r²SCAN+rVV10 run on Al3InTe4 [P63mc, #186], evaluated at temperature T = 300 K finished: percentage ratio of third-order to harmonic forces under classical thermal sampling = 18, percentage contribution of four-phonon processes to the scattering of heat-carrying phonons = 14, off-diagonal contribution to lattice thermal conductivity in percent = 0.00
DFT-r2SCAN run on Sr3IrIn3Ge2 [P-62m] finished: electronic density of states at the Fermi level N(EF) = 0.70 per eV per atom
DFT-r2SCAN run on CoCePH [P4/nmm, #129] finished: λ at the reflectance dip = 700 nm, reflectance at the dip minimum = 46 %
r²SCAN shifted to the HSE06 gap run on Cu3Lu2CsSe5 [Cmcm, #63] finished: theoretical excess of the optical onset over the energy gap = 0.29 eV, optical absorption edge at 10 μm⁻¹ (direct transitions only) = 2.89 eV, α_direct at λ = 589 nm = 0.00 per μm, η_max of an ideal 0.5 μm thick solar cell (direct transitions only) = 12.2 %
DFT-r2SCAN run on Al8Sc3Y [R3m, #160] finished: interband ε2 at 3 eV = 14, interband ε2 at 5 eV = 9.0
r²SCAN+U run on NiSi2O5 [P1, #1] finished: average volume per atom = 13 A^3/atom
DFT-r2SCAN run on Y3Rh2Si3 [Cmcm] finished: electronic density of states at the Fermi level N(EF) = 0.47 per eV per atom
DFT-r2SCAN run on Co3Fe [P-1, #2] finished: shear modulus = 111 GPa, Young's modulus (Y) = 280 GPa, Poisson ratio (ν) = 0.27, calculated density = 8.64 g/cm^3, modulus of hydrostatic compression = 201 GPa, universal anisotropy index (5G_V/GR + KV/KR − 6) = 0.86
LDA (VWN) run on Zn3Nb4 [P6/mmm, #191] (remark: doubtful) finished: DOS near EF (about ±0.2 eV) = 0.653 states/eV per atom
DFT (LDA) run on TiSiO4 [I-4, #82] (remark: doubtful) finished: effective mass of electrons = 3.34 m0
DFT-r2SCAN run on Rh3Ce3Si2 [Pnma, #62] finished: electron occupation of the 5d subshell per cerium atom = 2.2, band center ε_5d − EF of occupied Ce states = -2.38 eV, electron occupation of the 4f subshell per cerium atom = 1.1, band center ε_4f − EF of occupied Ce states = -0.47 eV, electron occupation of the 4d subshell per rhodium atom = 8.3, band center ε_4d − EF of occupied Rh states = -2.79 eV
DFT-HSE06 run on Cr4AlAuS8 [F-43m, #216] finished: ε_inf = 8.36, optical refractive index = 2.89, birefringence δ = 0.000, below-gap reflectance = 0.236, electronic polarizability = 43.2 Å³ per formula unit
r²SCAN with HSE06 band edges run on Nb2Li8O9 [P-1, #2], Cl_O defect, Wyck. 2i, x/a = 0.42, y/b = 0.36, z/c = 0.06 (remark: further charges may be stable) finished: zero-phonon line for hole capture in charge state 0 = 3.95 eV, lattice relaxation energy for hole capture by the 0 charge state = 0.94 eV, mean phonon energy Eph for capture of a hole by the 0 charge state = 86 meV, Huang–Rhys factor (lower bound) for hole capture in the 0 charge state = 10.9, classical hole capture barrier from the configuration coordinate diagram (initial charge 0) = 2.42 eV, PL peak position for radiative hole capture by the 0 charge state = 3.01 eV
DFT-r2SCAN run on GaInAg2Te2Se2 [C2, #5], (110)-oriented surface finished: E_surf = 0.3 J/m^2
r²SCAN+D4 run on Cu2Bi2O2SSe [P4mm] finished: effective mass of electrons = 0.27 m0
DFT-r2SCAN run on AlMnGe [Cm, #8] finished: interband ε2 at 0.5 eV = 23, interband ε2 at 0.75 eV = 34, interband ε2 at 1 eV = 36, interband ε2 at 1.25 eV = 39, interband ε2 at 1.5 eV = 32, interband ε2 at 2 eV = 24